Calculated properties

compound  symmetry  functional  result
ZrIrGa  P-62m  DFT-r2SCAN  plasma energy ħω_p 3.51 eV; root mean square (RMS) electron velocity on the Fermi surface 4.10 ×10⁵ m/s; ρ·λ 18.2 ×10⁻¹⁶ Ω m²; lowest free-carrier plasma energy 2.47 eV; Drude plasma energy (maximum over directions) 4.98 eV; ρ × λ (best axis) 10.5 ×10⁻¹⁶ Ω m²
MnNi7  Fm-3m  DFT-r2SCAN  plasma energy ħω_p 6.35 eV; root mean square (RMS) electron velocity on the Fermi surface 4.20 ×10⁵ m/s; ρ·λ 6.42 ×10⁻¹⁶ Ω m²; spin polarisation of the current 39 %
Hf2Ni3  I4/mmm  DFT-r2SCAN  plasma energy ħω_p 3.70 eV; root mean square (RMS) electron velocity on the Fermi surface 3.97 ×10⁵ m/s; ρ·λ 15.2 ×10⁻¹⁶ Ω m²; lowest free-carrier plasma energy 2.94 eV; Drude plasma energy (maximum over directions) 4.03 eV; ρ × λ (best axis) 12.7 ×10⁻¹⁶ Ω m²
VPt  Pmma  DFT-r2SCAN  plasma energy ħω_p 3.04 eV; root mean square (RMS) electron velocity on the Fermi surface 2.85 ×10⁵ m/s; ρ·λ 17.6 ×10⁻¹⁶ Ω m²; lowest free-carrier plasma energy 2.25 eV; Drude plasma energy (maximum over directions) 3.69 eV; ρ × λ (best axis) 13.7 ×10⁻¹⁶ Ω m²
Y2CoAgC  P4/mmm  DFT-r2SCAN  plasma energy ħω_p 3.12 eV; root mean square (RMS) electron velocity on the Fermi surface 4.02 ×10⁵ m/s; ρ·λ 21.5 ×10⁻¹⁶ Ω m²; lowest free-carrier plasma energy 3.00 eV; Drude plasma energy (maximum over directions) 3.35 eV; ρ × λ (best axis) 20.3 ×10⁻¹⁶ Ω m²
BiSn5Te4  I4/mmm  r2SCAN+rVV10  plasma energy ħω_p 3.33 eV; root mean square (RMS) electron velocity on the Fermi surface 8.17 ×10⁵ m/s; ρ·λ 38.3 ×10⁻¹⁶ Ω m²; lowest free-carrier plasma energy 2.62 eV; Drude plasma energy (maximum over directions) 3.64 eV; ρ × λ (best axis) 33.2 ×10⁻¹⁶ Ω m²
SrMg4Al  Pmma  DFT-r2SCAN  plasma energy ħω_p 3.56 eV; root mean square (RMS) electron velocity on the Fermi surface 6.11 ×10⁵ m/s; ρ·λ 25.2 ×10⁻¹⁶ Ω m²; lowest free-carrier plasma energy 2.75 eV; Drude plasma energy (maximum over directions) 4.07 eV; ρ × λ (best axis) 19.6 ×10⁻¹⁶ Ω m²
Hg4InBr  P-1  DFT-r2SCAN  plasma energy ħω_p 1.48 eV; root mean square (RMS) electron velocity on the Fermi surface 4.66 ×10⁵ m/s; ρ·λ 120 ×10⁻¹⁶ Ω m²; lowest free-carrier plasma energy 1.13 eV; Drude plasma energy (maximum over directions) 1.95 eV; ρ × λ (best axis) 71.1 ×10⁻¹⁶ Ω m²
Zr5Sn3Te  P63/mcm  DFT-r2SCAN  plasma energy ħω_p 2.25 eV; root mean square (RMS) electron velocity on the Fermi surface 3.69 ×10⁵ m/s; ρ·λ 38.3 ×10⁻¹⁶ Ω m²; lowest free-carrier plasma energy 1.94 eV; Drude plasma energy (maximum over directions) 2.77 eV; ρ × λ (best axis) 26.1 ×10⁻¹⁶ Ω m²
Ca3PdAu  P21/c  DFT-r2SCAN  plasma energy ħω_p 2.61 eV; root mean square (RMS) electron velocity on the Fermi surface 3.59 ×10⁵ m/s; ρ·λ 27.5 ×10⁻¹⁶ Ω m²; lowest free-carrier plasma energy 2.26 eV; Drude plasma energy (maximum over directions) 2.82 eV; ρ × λ (best axis) 23.1 ×10⁻¹⁶ Ω m²
rock-salt LaSb  -  r2SCAN+rVV10  plasma energy ħω_p 0.97 eV; root mean square (RMS) electron velocity on the Fermi surface 4.11 ×10⁵ m/s; ρ·λ 227 ×10⁻¹⁶ Ω m²
Na2Cu2S3  C2/m  DFT-r2SCAN  plasma energy ħω_p 1.93 eV; root mean square (RMS) electron velocity on the Fermi surface 2.08 ×10⁵ m/s; ρ·λ 29.2 ×10⁻¹⁶ Ω m²; lowest free-carrier plasma energy 1.11 eV; Drude plasma energy (maximum over directions) 2.81 eV; ρ × λ (best axis) 14.2 ×10⁻¹⁶ Ω m²
CaAgSn2  P4/mmm  DFT-r2SCAN  plasma energy ħω_p 7.00 eV; root mean square (RMS) electron velocity on the Fermi surface 11.1 ×10⁵ m/s; ρ·λ 11.6 ×10⁻¹⁶ Ω m²; lowest free-carrier plasma energy 5.93 eV; Drude plasma energy (maximum over directions) 7.48 eV; ρ × λ (best axis) 10.7 ×10⁻¹⁶ Ω m²
Mn5Al2SiB2  P4/mbm  DFT-r2SCAN  plasma energy ħω_p 2.70 eV; root mean square (RMS) electron velocity on the Fermi surface 2.71 ×10⁵ m/s; ρ·λ 20.2 ×10⁻¹⁶ Ω m²; lowest free-carrier plasma energy 2.35 eV; Drude plasma energy (maximum over directions) 3.30 eV; ρ × λ (best axis) 15.0 ×10⁻¹⁶ Ω m²
Sc2PdGa3  Fmmm  DFT-r2SCAN  plasma energy ħω_p 4.14 eV; root mean square (RMS) electron velocity on the Fermi surface 4.53 ×10⁵ m/s; ρ·λ 14.2 ×10⁻¹⁶ Ω m²; lowest free-carrier plasma energy 3.18 eV; Drude plasma energy (maximum over directions) 5.48 eV; ρ × λ (best axis) 8.71 ×10⁻¹⁶ Ω m²
HfTiSi2As2  P4mm  DFT-r2SCAN  plasma energy ħω_p 4.72 eV; root mean square (RMS) electron velocity on the Fermi surface 6.73 ×10⁵ m/s; ρ·λ 15.5 ×10⁻¹⁶ Ω m²; lowest free-carrier plasma energy 2.48 eV; Drude plasma energy (maximum over directions) 5.51 eV; ρ × λ (best axis) 11.6 ×10⁻¹⁶ Ω m²
La6Ge2SbTe3  C2/m  r2SCAN+rVV10  plasma energy ħω_p 2.57 eV; root mean square (RMS) electron velocity on the Fermi surface 6.04 ×10⁵ m/s; ρ·λ 46.3 ×10⁻¹⁶ Ω m²; lowest free-carrier plasma energy 2.21 eV; Drude plasma energy (maximum over directions) 2.84 eV; ρ × λ (best axis) 39.3 ×10⁻¹⁶ Ω m²
Ti2IrTe6  C2/m  r2SCAN+rVV10  plasma energy ħω_p 2.12 eV; root mean square (RMS) electron velocity on the Fermi surface 4.47 ×10⁵ m/s; ρ·λ 55.4 ×10⁻¹⁶ Ω m²; lowest free-carrier plasma energy 0.56 eV; Drude plasma energy (maximum over directions) 3.48 eV; ρ × λ (best axis) 21.5 ×10⁻¹⁶ Ω m²
RhPtSb2  P-3m1  DFT-r2SCAN  plasma energy ħω_p 6.22 eV; root mean square (RMS) electron velocity on the Fermi surface 8.20 ×10⁵ m/s; ρ·λ 10.8 ×10⁻¹⁶ Ω m²; lowest free-carrier plasma energy 5.83 eV; Drude plasma energy (maximum over directions) 6.41 eV; ρ × λ (best axis) 10.1 ×10⁻¹⁶ Ω m²
Cu2IrS4  Imma  DFT-r2SCAN  plasma energy ħω_p 2.10 eV; root mean square (RMS) electron velocity on the Fermi surface 2.13 ×10⁵ m/s; ρ·λ 26.8 ×10⁻¹⁶ Ω m²; lowest free-carrier plasma energy 1.76 eV; Drude plasma energy (maximum over directions) 2.61 eV; ρ × λ (best axis) 18.5 ×10⁻¹⁶ Ω m²
Hf2CoNi  Fm-3m  DFT-r2SCAN  plasma energy ħω_p 4.21 eV; root mean square (RMS) electron velocity on the Fermi surface 3.88 ×10⁵ m/s; ρ·λ 11.4 ×10⁻¹⁶ Ω m²; spin polarisation of the current 9 %
Y3MgAg4  P4/mmm  DFT-r2SCAN  plasma energy ħω_p 4.61 eV; root mean square (RMS) electron velocity on the Fermi surface 5.21 ×10⁵ m/s; ρ·λ 12.7 ×10⁻¹⁶ Ω m²; lowest free-carrier plasma energy 4.57 eV; Drude plasma energy (maximum over directions) 4.69 eV; ρ × λ (best axis) 12.0 ×10⁻¹⁶ Ω m²
La2Ni3AgSn4  P-4m2  DFT-r2SCAN  plasma energy ħω_p 4.39 eV; root mean square (RMS) electron velocity on the Fermi surface 5.69 ×10⁵ m/s; ρ·λ 15.0 ×10⁻¹⁶ Ω m²; lowest free-carrier plasma energy 3.79 eV; Drude plasma energy (maximum over directions) 4.65 eV; ρ × λ (best axis) 13.1 ×10⁻¹⁶ Ω m²
PdPtCu14  Amm2  DFT-r2SCAN  plasma energy ħω_p 6.06 eV; root mean square (RMS) electron velocity on the Fermi surface 7.22 ×10⁵ m/s; ρ·λ 10.4 ×10⁻¹⁶ Ω m²; lowest free-carrier plasma energy 5.53 eV; Drude plasma energy (maximum over directions) 6.47 eV; ρ × λ (best axis) 9.72 ×10⁻¹⁶ Ω m²